Calculated properties

orthorhombic ZrTaW2Si8 (space group C222)
functional: PET-OMAD-S (machine-learned potential)
unit cell volume: 341.0 Å³
number of atoms in the cell: 24
volume per atom: 14.21 Å³

CdNiO2 (space group Fd-3m)
functional: MACE-MPA-0 (machine-learned potential)
unit cell volume: 732.3 Å³
number of atoms in the cell: 64

tetragonal BeCdSn2As4 (space group I-4)
functional: r²SCAN
unit cell volume (16 atoms): 401.9 Å³

SrAg2Pd (space group Cmcm)
functional: r²SCAN
unit cell volume (16 atoms): 353.9 Å³
volume per atom: 22.12 Å³